Task: estimate the DFT-r2SCAN result for orthorhombic AuSc₆S₄ in #63.
Answer: elastic stiffness C44 43.4 GPa, elastic stiffness C55 56.3 GPa and elastic stiffness C66 81.0 GPa

Task: estimate the DFT-r2SCAN result for tetragonal Cu₄Al in #87.
Answer: real permittivity ε′ at 633 nm -14 and imaginary part of the dielectric function at 633 nm 2.6

Q: What does r2SCAN+rVV10 give for rhombohedral MoBr₆ in #148 (at 4 GPa)?
A: The min. optical phonon freq. at Γ (imag. as negative) is 69.39 cm⁻¹.

Q: What does DFT-r2SCAN give for orthorhombic MgGa₂ in #65?
A: The unscreened Drude plasma energy is 8.96 eV, the minimum principal-axis bare plasma energy ħω_p,min is 8.72 eV, the lowest bulk plasmon energy is 13.53 eV, the plasmonic quality factor −ε1/ε2 at 633 nm is 1.7, the solar absorptivity of the opaque material is 13 % and the visible transmittance T_vis at a film thickness of 10 nm is 11 %.

Task: estimate the r2SCAN+rVV10 shifted to the HSE06 gap result for orthorhombic Sr₃BiAs in #59.
Answer: calculated onset–gap separation (E_onset − E_gap) 0.16 eV, photon energy at which the direct absorption coefficient reaches 10 μm⁻¹ 1.91 eV, α at 589 nm (direct transitions only) 20 per μm and ideal solar cell efficiency η (thickness L = 0.5 μm, direct absorption) 27.9 %

Q: What does MS-PBEl give for Co2Pt7 in P-31m?
A: The magnetic moment is 0.63 μB/atom.

Task: estimate the r2SCAN shifted to the HSE06 gap result for monoclinic Li₂HgS₂ in #12.
Answer: photon energy at which the direct absorption coefficient reaches 1 μm⁻¹ 3.79 eV, calculated onset–gap separation (E_onset − E_gap) 0.36 eV, photon energy at which the direct absorption coefficient reaches 10 μm⁻¹ 4.33 eV, α at 589 nm (direct transitions only) 0.00 per μm and ideal solar cell efficiency η (thickness L = 0.5 μm, direct absorption) 0.3 %

Task: estimate the r2SCAN+rVV10 result for a dilute Pd solute in NiAs-type ScTe in P63/mmc (remark: it replaces Te; with a chemical potential of -2.6 eV for the replaced atom).
Answer: enthalpy of dissolution of the solute from its elemental form -0.69 eV

Task: estimate the CCSD(T) embedded in RPA+ result for He interstitial migration in ZnTe (zinc-blende, neutral) (remark: this method missed its lab check).
Answer: migration energy for three-dimensional diffusion 0.60 eV

Task: estimate the r2SCANh result for monoclinic NiP₂ in #15.
Answer: calculated E_gap 1.13 eV
Measurements on it find an optical gap of 0.73 eV (298 K).

Q: What does r2SCAN+U give for monoclinic MgTi₁₄O₂₅ in #15?
A: The number of 3d electrons per titanium atom in filled states is 2.0, the mean energy of the filled titanium 3d states measured from the valence band edge is -4.71 eV, the number of 2p electrons per oxygen atom in filled states is 5.0 and the mean energy of the filled oxygen 2p states measured from the valence band edge is -5.33 eV.

Task: estimate the DFT-r2SCAN result for tetragonal RuRh₃ in #123.
Answer: unscreened plasma frequency 8.92 eV, Fermi velocity vF (rms) 5.91 ×10⁵ m/s, resistivity–mean free path product (ρλ) 3.90 ×10⁻¹⁶ Ω m², min. plasma freq. 8.45 eV, maximum plasma energy ħω_p 9.14 eV and figure of merit ρλ along the optimal transport axis 3.65 ×10⁻¹⁶ Ω m²

Q: What does HSE06+D3(BJ) give for triclinic PSe₂S₃F in #1?
A: The calculated minimum direct band gap is 2.248 eV and the orientationally averaged effective hole mass (harmonic average) is 0.556 m_0.

Q: What does DFT-r2SCAN give for rhombohedral ScIn₃S₆ in #146?
A: The n-type DOS effective mass is 0.60 m_0, the effective DOS Nc (T = 300 K) is 1.2e+19 cm^-3, the energy separation between the two lowest conduction bands is 0.97 eV, the hole effective mass mh* is 1.4 m_0, the hole DOS effective mass is 3.9 m_0 and the NV (300 K) is 2e+20 cm^-3.

Q: What does PBEsol+DMFT give for HfTa2VC3 in R3m?
A: The maximum dynamically screened moment of a d shell in the paramagnetic state is 0.278 μB, the maximum instantaneous local moment of a d shell is 1.794 μB and the quasiparticle mass renormalisation is 1.105.

Q: What does DFT-r2SCAN give for wurtz-stannite AgCd₂GaS₄ (100) (terminated by AgGaS₂ over S and, on the other side, terminated by S over 2 Cd)?
A: The mean specific surface energy is 0.43 J m-2 and the azimuthally averaged mean surface stress (tensile > 0) is 0.2 N/m.